First-principles data

DFT-r2SCAN gives rhombohedral YMg2Pd9 in R-3m, #166 an ε_2 at 3 eV excluding the intraband (Drude) term of 11 and an ε_2 at 5 eV excluding the intraband (Drude) term of 5.4. the RPA on a reaction (on r²SCAN's orbitals) gives Sr2FeH6 in Fm-3m an average E_des for full H2 desorption at the RPA level of 1.61 eV per molecule. DFT-r2SCAN gives tetragonal AcRuGeN in P4/nmm, #129 a DOS at the Fermi level (SOC included) of 0.27 per eV per atom. DFT-r2SCAN gives monoclinic Y10Al4Ge11 in C2/m, #12 a distance between nearest germanium atoms of 2.57 Å, a minimum Al–Ge interatomic distance of 2.65 Å and a minimum Y–Ge interatomic distance of 2.98 Å. DFT-r2SCAN gives a-Co70Hf15Si15 (remark: a learned potential made the glass) a ρ of 9.686 g cm⁻³ and a formation energy E_f of -0.176 eV/atom. DFT-r2SCAN predicts that a neutral oxygen vacancy defect in orthorhombic BaZn2Si2O7 in Cmcm, #63 (16h site at (0.13, 0.31, 0.54), O-rich conditions) has a ΔE_f without atomic relaxation of 5.84 eV and a change in net magnetisation of 0.0 μB. r²SCAN+rVV10 gives triclinic C8H8N8O7 in P-1, #2 a hole effective mass at 3° from the c axis of 11 m0 and an effective mass of holes at 4° to the ac-plane normal of 26 m0. DFT-r2SCAN gives Ta2Nb5 in I4/mmm (-1% biaxial strain in the (001) plane) a DOS within ~0.2 eV of E_F of 1.383 states/eV per atom, an E_strain of 3.193 meV/atom and a mean in-plane stress (negative in compression) of -2.592 GPa.